| crystal | symmetry | method | unit cell volume [Å³] | number of atoms in the cell |
|---|---|---|---|---|
| LuPb | Cmcm | HISS | 220.3 | 8 |